Within r²SCAN, Al1 Ga7 O12 (space group P$\bar{1}$) is found to have an aa component of the lattice thermal conductivity tensor at 300 K (BTE with r2SCAN force constants) of 12.40 W/(m K), a κ$_{lat}$,b (300 K, BTE, r2SCAN) of 12.69 W/(m K), a lattice thermal conductivity along the c axis at 300 K (BTE, r2SCAN) of 14.30 W/(m K), a phonon mean-free-path at a normalised accumulated thermal conductivity of 0.5 at 300 K (Peierls–Boltzmann equation, r²SCAN) of 107.4 nm, a Tr(κ$_{L}$)/3 of the isotopically pure material at 300 K (BTE, r2SCAN functional) of 13.30 W/(m K) and a four-phonon scattering fraction for heat-carrying modes at 300 K from the Boltzmann transport equation with r2SCAN of 3.0 %.
Au1 Ga1 Mg1 Pd1 (space group F$\bar{4}$3m) was studied in r²SCAN, where its L* equals 71, its CIELAB a* (+ red, − green) equals 37, its CIELAB yellow-blue coordinate b* equals -2 and its metric chroma C*$_{ab}$ equals 37.
Within r²SCAN, Ga3 Sn3 Y2 (space group Pmmm) is found to have a DOS at the Fermi level of 0.42 per eV per atom.
The (10-10) surface of wurtzite MgO (space group P63mc) was studied in r²SCAN, where its specific surface energy equals 1.49 J m⁻². In experiments on MgO (Fm-3m), the mean surface energy is 1 J/m² (298 K, in vacuum or inert gas).
Within r2SCAN+rVV10, BaGeC (space group Immm) is found to have a compression modulus of 56 GPa.
Within r²SCAN, the (010) surface of Pb4SnS2Se3 (space group Cm) (6.4 Å film) is found to have a surface ionization potential (IP) of 4.54 eV.
Within r²SCAN, the (110) surface of TaNb (space group Cmmm) is found to have a specific surface energy of 2.72 J m⁻².
Within r²SCAN, Au2 Ca1 Si1 (space group Cmcm) is found to have a reflectance at 450 nm of 49 %, a reflectance at 550 nm of 43 %, a reflectance at 633 nm of 41 % and a reflectance at 650 nm of 42 %.